First-principles data

crystal	space group	theory	remark	result
Pb2MgSbAs	Cmc2_1	PET-OMat-S (machine-learned potential)	-	volume of the conventional unit cell (20 atoms) 605.2 Å³
TiCuGa2 intermetallic	Cmcm	r2SCAN+SOC	-	volume of the conventional unit cell 234.7 Å³; number of formula units Z 4
Au3CuSn4 intermetallic	P2/m	PET-OMAD-S (machine-learned potential)	-	conventional cell volume 171.6 Å³; number of formula units Z 1
anti-NiAs-type NbN	-	GGA-PBE	-	unit cell volume 42.60 Å³; number of atoms in the cell 4
CoPdAu2In intermetallic	P3m1	r2SCAN meta-GGA	not the ground state	volume of the conventional unit cell 91.11 Å³; number of atoms in the cell 5
cerium nickel gallium phosphide (CeNi2GaP)	Fmm2	GGA-PBEsol	-	conventional cell volume 302.9 Å³; number of formula units Z 4
zinc tin oxide (ZnSn3O4)	P4mm	rev-vdW-DF2	-	unit cell volume 141.3 Å³; number of atoms in the cell 8
Ni7Pt intermetallic	Fm-3m	r2SCAN meta-GGA	-	cell volume (Z = 4) 361.0 Å³; volume per atom 11.28 Å³
HgZnTe2	P3m1	TPSS	-	volume of the conventional unit cell 130.9 Å³; number of formula units Z 1
B2 RhY	Pm-3m	GGA-PBE	-	unit cell volume 40.58 Å³; number of atoms in the cell 2
Han purple (BaCuSi2O6)	I4/mmm	HSE06 hybrid DFT	-	volume of the unit cell (Z = 4) 560.0 Å³
CdSe	R3m	N12	-	cell volume (hexagonal axes, 18 atoms) 512.7 Å³; volume per atom 28.48 Å³
SrRh2SiP	I4mm	r2SCAN meta-GGA	-	unit cell volume (10 atoms) 175.3 Å³
PtCo2RuAl4 intermetallic	I4/mmm	GGA-PBEsol	-	volume of the conventional unit cell (Z = 4) 400.1 Å³
NiRu intermetallic	R-3m	GGA-PBE	-	conventional cell volume (hexagonal axes, 6 atoms) 74.98 Å³
ordered TaSi0.5Ge1.5	P3m1	optB88-vdW	-	cell volume V 142.8 Å³; number of atoms in the cell 6